Simulation summary

| crystal | symmetry | functional | wavenumber of the most intense Raman band [1/cm] | area percentage of the strongest Raman peak | Raman scattering efficiency S of the strongest mode [×10⁻⁹ per cm per sr] | Raman efficiency summed over all modes [×10⁻⁹ per cm per sr] | Tr(ε_∞)/3 |
|---|---|---|---|---|---|---|---|
| rhombohedral Mg₂HfSnO₆ | R3 | r2SCAN | 453 | 14 | 25 | 180 | 3.75 |